Calculated properties

Ni at infinite dilution in monoclinic Ta₁₁NiSi₂₄ (C2) was studied in r2SCAN (remark: with the Ni on Si), where its impurity solution enthalpy equals 0.31 eV, its dopant ΔH_sol at saturation equals 1.34 eV, its volume change per dopant atom equals 0.1 Å3 and its binding energy E_bind between a dopant atom and a vacancy equals -0.38 eV.
Mg at infinite dilution in trigonal MgPt₁₅Si₂₄ (P3m1) was studied in r2SCAN (remark: with the Mg on Si), where its impurity solution enthalpy equals -1.31 eV, its dopant ΔH_sol at saturation equals -0.20 eV, its volume change per dopant atom equals 3.6 Å3 and its binding energy E_bind between a dopant atom and a vacancy equals -0.30 eV.
Within r2SCAN, W at infinite dilution in cubic WAl₃₁ (Pm3̄m) is found to have an impurity solution enthalpy of -0.33 eV, a dopant ΔH_sol at saturation of 0.75 eV, a volume change per dopant atom of -3.1 Å3 and a binding energy E_bind between a dopant atom and a vacancy of -0.28 eV.